DFT results

r2SCAN predicts that SnCO2Cl [C2/m] has a cell volume V of 364.8 Å³ and a number of formula units Z of 4.
PBE gives Ta2NbC3 [P-6m2] a cell volume V (6 atoms) of 69.66 Å³ and a volume per atom of 11.61 Å³.
rev-vdW-DF2 predicts that Ga₂AlInSe₆ [Cm] has a cell volume V of 491.3 Å³ and a number of atoms in the cell of 20.
BLYP gives nickel monoboride (NiB) [Cmcm] a cell volume V of 67.68 Å³ and a number of formula units Z of 4.
PET-OMAD-S (machine-learned potential) gives ZnSr$_4$ [I4/mmm] a cell volume V (10 atoms) of 418.2 Å³.
SevenNet-l3i5 (machine-learned potential) gives Bi$_2$CS [Cm] (remark: doubtful: this method may have relaxed the cell to another structure than the given one) a cell volume V of 169.6 Å³ and a number of formula units Z of 2.
r2SCAN predicts that RaHBr [Pnma] has a cell volume V (12 atoms) of 328.1 Å³.
r2SCAN predicts that FeLaGe$_2$O$_7$ [C2] has a cell volume V of 610.3 Å³, a number of formula units Z of 4 and a volume per atom of 13.87 Å³.
PBEsol gives Ag2CdSiS2Te2 [Fmm2] a cell volume V of 824.5 Å³ and a number of atoms in the cell of 32.
MS-B86bl gives C40 vanadium disilicide [P6$_2$22] a cell volume V of 113.7 Å³ and a number of formula units Z of 3.
PBEsol predicts that FeCN2 [P-6m2] has a cell volume V (8 atoms) of 77.27 Å³.
r2SCAN+rVV10 gives Pt$_2$Hf [I4/mmm] a cell volume V of 101.8 Å³ and a number of atoms in the cell of 6.
r2SCAN predicts that CuPtCo [P4/nmm] has a cell volume V of 75.90 Å³, a number of formula units Z of 2 and a volume per atom of 12.65 Å³.
r2SCAN gives Nb3Ag [Cmmm] a cell volume V of 142.0 Å³, a number of atoms in the cell of 8 and a volume per atom of 17.75 Å³.
r2SCAN gives Sc$_2$Bi$_2$BaS$_7$ [R32] a cell volume V (hexagonal axes, Z = 3) of 1310 Å³ and a volume per atom of 36.38 Å³.
PBEsol gives AlCu$_4$Mg$_3$ [I4/mmm] a cell volume V (16 atoms) of 230.3 Å³.
PET-OMAD-S (machine-learned potential) predicts that ScY$_2$CdN [P4/mmm] has a cell volume V (Z = 1) of 100.5 Å³.
B3LYP gives PdCu$_{27}$YSr$_{13}$O$_{28}$ [P1] a cell volume V (Z = 1) of 1103 Å³.
r2SCAN gives SiB$_4$As$_3$ [I$\bar{4}$2m] a cell volume V (16 atoms) of 215.5 Å³.
r2SCAN predicts that CaLi$_2$O [P3m1] has a cell volume V (Z = 4) of 301.4 Å³.
r2SCAN predicts that RhMn$_2$ [Cmcm] has a cell volume V of 167.3 Å³, a number of atoms in the cell of 12 and a volume per atom of 13.94 Å³.
r2SCAN+U gives potassium chromium trifluoride (KCrF$_3$) [C2/m] a cell volume V of 291.2 Å³ and a number of formula units Z of 4.
r2SCAN gives sodium telluride (Na$_2$Te) [Fm$\bar{3}$m] a cell volume V of 387.6 Å³ and a number of atoms in the cell of 12.
r2SCAN+rVV10 predicts that UTl$_2$NaS$_4$ [P2/m] has a cell volume V of 204.6 Å³, a number of formula units Z of 1 and a volume per atom of 25.57 Å³.